DFT results

| Compound | Symmetry | System | Functional | Remark | Result |
|---|---|---|---|---|---|
| NbMoB | No. 63 | - | r2SCAN meta-GGA | - | interband ε2 (0.5 eV) 53; interband ε2 (0.75 eV) 48; interband ε2 (1 eV) 41; interband ε2 (1.25 eV) 33; interband ε2 (1.5 eV) 30; interband ε2 (2 eV) 26 |
| Li7TaO6 | R3 | Ta on Li's site, site 3a at 0 0 0 | HSE06 hybrid DFT | - | transition level above valence band (+4/+3) 3.25 eV; transition level below conduction band (+4/+3) 2.85 eV; transition level above valence band (+3/+2) 3.70 eV; transition level below conduction band (+3/+2) 2.40 eV; transition level above valence band (+2/+1) 4.17 eV; transition level below conduction band (+2/+1) 1.93 eV |
| CrSnSeF2 | P4/mmm | - | r2SCAN meta-GGA | - | nearest neighbours (Cr–F) 2.04 Å; nearest neighbours (Cr–Se) 2.73 Å; nearest neighbours (Sn–Se) 2.88 Å |
| Ca2Ga6Al | P-3m1 | - | r2SCAN meta-GGA | - | interband ε2 (3 eV) 17; interband ε2 (5 eV) 4.7 |
| glassy In0.57Ga0.33Sn0.1Ox | - | - | r²SCAN+rVV10 | a learned potential made the glass | harmonic heat capacity (500 K) 0.458 J/(g K); harmonic heat capacity (600 K) 0.472 J/(g K) |
| RhAl8(100) | No. 139 | 12.6 Å thick | MACE-MPA-0 (machine-learned potential) | - | surface energy 0.92 J/m2 |
| TiIrCu4 | No. 216 | +2.4% (001) biaxial strain, out-of-plane dimension fixed | PET-OMat-S (machine-learned potential) | - | energy relative to the unstrained cell 16.72 meV/atom; mean in-plane stress, positive in tension 8.254 GPa |
| VP2S6 | No. 1 | - | r²SCAN+rVV10 | - | exfoliation energy 17.0 meV/Å²; exfoliation energy 57 meV/atom; exfoliation energy from a better stacking 17.2 meV/Å²; layer ionisation energy 6.47 eV |